formula	space group	system	observed	theory	remark	calculated energy gap [eV]
V3Ni	Pm-3n	-	band gap = 0 eV (A15, a metal, no gap)	HSE12s	-	0.0
InSbSe	Cm	-	-	HSE06	-	1.5
OsK2Br6	C2/m	(001)-oriented surface, 11.9 Å film	-	PBEsol	-	0.0
Zn2Hg2SnSe5	R3m	-	-	r2SCAN	doubtful: the gap is so narrow that the bands may be crossed or inverted	0.1
Ba4CeIr3O12	C2/m	-	-	r2SCAN	-	0.0
Sc4SrBa2O9	R-3m	-	-	r2SCAN	-	4.0
Ga3PtY4	Imm2	at 1 GPa	-	mBEEF	-	0.0
LiMg2InTe4	I-42m	-	-	HSE06	-	2.7
Al2PtBa	R3m	-	-	HSE06	-	0.0
C13H9ClF5N	Pc	-	-	HSE06	-	5.3
Ti6Sr2O11N2	Cm	-	-	r2SCAN	-	2.2
SnV3	Cmcm	-	SnV3 (A15, Pm-3n): band gap = 0 eV (a metal, no gap)	r2SCAN	-	0.0